Computed values

DFT-PBEsol gives tetragonal MoAl intermetallic (P4/nmm) a density of electronic states g(E) within roughly 0.2 eV on either side of the Fermi level of 0.479 states/eV per atom and a mean Fermi velocity ⟨v_F⟩ of 4.242 10⁵ m/s.
AM05 predicts that tetragonal Ca2CoOsO6 (calcium cobalt osmium oxide) (I4/m) has a density of electronic states g(E) within roughly 0.2 eV on either side of the Fermi level of 0.806 states/eV per atom, a spin polarization near E_F of -12.69 % and a maximum local spin moment of 2.392 μB.
DFT-PBEsol gives monoclinic Cu5Ge (copper germanide) (C2/m) (-2.4% isotropic strain within the (100) plane) a density of electronic states g(E) within roughly 0.2 eV on either side of the Fermi level of 0.298 states/eV per atom, an energy difference ΔE with respect to the unstrained lattice of 10.90 meV per atom and an average in-plane stress (tensile positive) of -6.026 GPa.
r²SCAN+rVV10 gives tetragonal MgTiZn intermetallic (P4/nmm) a density of electronic states g(E) within roughly 0.2 eV on either side of the Fermi level of 0.601 states/eV per atom.
DFT-PBEsol predicts that trigonal Ga3NPSb (P3m1) has a density of electronic states g(E) within roughly 0.2 eV on either side of the Fermi level of 0.178 states/eV per atom, a Hill shear modulus of 32.20 GPa, an E_VRH of 84.63 GPa, a C11 of 115.3 GPa, a C12 of 55.54 GPa and a C13 of 47.22 GPa.
DFT-PBEsol gives orthorhombic Pd5AuBi4 intermetallic (Immm) a density of electronic states g(E) within roughly 0.2 eV on either side of the Fermi level of 0.477 states/eV per atom.
DFT-PBEsol gives rhombohedral SrMgCu2 intermetallic (R-3m) a density of electronic states g(E) within roughly 0.2 eV on either side of the Fermi level of 0.481 states/eV per atom, a mean Fermi velocity ⟨v_F⟩ of 6.812 10⁵ m/s, a Hill shear modulus of 18.91 GPa, an E_VRH of 49.45 GPa, a C11 of 87.07 GPa and a C12 of 48.92 GPa.
DFT-r2SCAN gives rhombohedral Ca2Co3Cd intermetallic (R-3m) (uud state) a density of electronic states g(E) within roughly 0.2 eV on either side of the Fermi level of 0.628 states/eV per atom, a spin polarization near E_F of -17.86 % and a maximum local spin moment of 1.853 μB.
LAK gives tetragonal La2CoNiCu2Si4 (P4mm) (remark: doubtful) a density of electronic states g(E) within roughly 0.2 eV on either side of the Fermi level of 0.487 states/eV per atom.
DFT-r2SCAN predicts that hexagonal ZnPbSi4N2 (P-6m2) (constrained to the ZnPbGe4N2 lattice) has a density of electronic states g(E) within roughly 0.2 eV on either side of the Fermi level of 0.280 states/eV per atom.
DFT-PBEsol predicts that Mn2FeAl3 (P4/mmm) (+4.5% shear strain between [001] and [110]) has a density of electronic states g(E) within roughly 0.2 eV on either side of the Fermi level of 0.727 states/eV per atom, a spin polarization near E_F of -45.03 %, a maximum local spin moment of 2.038 μB, an energy difference ΔE with respect to the unstrained lattice of 10.90 meV per atom and a shear stress component of 6.376 GPa.
DFT-HSE06 gives triclinic ordered Zn0.5Cd0.5Sb4 (P-1) (remark: doubtful) a density of electronic states g(E) within roughly 0.2 eV on either side of the Fermi level of 0.194 states/eV per atom.
DFT-HSE06 predicts that tetragonal Hf5Se4 (hafnium selenide) (I4/m) has a density of electronic states g(E) within roughly 0.2 eV on either side of the Fermi level of 0.307 states/eV per atom.
DFT (LDA) gives Ta2CoB2 (Immm) (on the lattice of Mo2CoB2) a density of electronic states g(E) within roughly 0.2 eV on either side of the Fermi level of 0.531 states/eV per atom.
DFT (LDA) gives hexagonal MoNiRu intermetallic (P-6m2) (constrained to the MoNiCu lattice) a density of electronic states g(E) within roughly 0.2 eV on either side of the Fermi level of 1.411 states/eV per atom, a mean Fermi velocity ⟨v_F⟩ of 3.073 10⁵ m/s and a maximum local spin moment of 0.000 μB.
DFT (LDA) gives monoclinic Ba4PtP (barium platinum phosphide) (P2/m) (+1% isotropic strain within the (010) plane) a density of electronic states g(E) within roughly 0.2 eV on either side of the Fermi level of 0.701 states/eV per atom.